HSE06 hybrid DFT gives Ga5N2As3 [Imm2] a unit-cell volume (Z = 2) of 350.1 Å³ and a volume per atom of 17.50 Å³.
r2SCAN meta-GGA predicts that NiCu [Pnma] has a unit-cell volume (8 atoms) of 87.60 Å³ and a volume per atom of 10.95 Å³.
r2SCAN meta-GGA gives NiPd3Cu2In2 [Fmmm] a unit-cell volume of 471.0 Å³, a number of formula units Z of 4 and a volume per atom of 14.72 Å³.
HISS gives MgCu2SiSe4 [I-42m] a unit-cell volume of 352.5 Å³ and a number of formula units Z of 2.
r²SCAN+D4 gives LiAgSe [R-3m] a unit-cell volume (hexagonal axes, Z = 6) of 362.9 Å³.
DFT (PBEsol) predicts that AuCuP [P4/nmm] has a unit-cell volume of 93.28 Å³ and a number of atoms in the cell of 6.
DFT-LDA predicts that Li2InICl2 [I-42m] has a unit-cell volume (24 atoms) of 593.9 Å³ and a volume per atom of 24.75 Å³.
r²SCAN+rVV10 gives Ru7Ga3 [C2/m] a unit-cell volume (Z = 2) of 272.2 Å³ and a volume per atom of 13.61 Å³.
DFT-LDA predicts that Ba3CaO4 [Pm-3m] has a unit-cell volume of 151.5 Å³ and a number of formula units Z of 1.
DFT (PBE) gives hexagonal-diamond Ge [P63/mmc] a unit-cell volume (4 atoms) of 96.55 Å³ and a volume per atom of 24.14 Å³.
r²SCAN+rVV10 predicts that NaZn13-type BaCu13 has a unit-cell volume (112 atoms) of 1539 Å³ and a volume per atom of 13.74 Å³.
r2SCAN meta-GGA gives La7Pt5Ag [Cmcm] a unit-cell volume (52 atoms) of 1523 Å³.